We ran DFT (r2SCAN) on a dilute Cu solute in rock-salt TiC (space group Fm-3m) and found that its Cu-induced volume change per dopant atom is 9.7 Å3.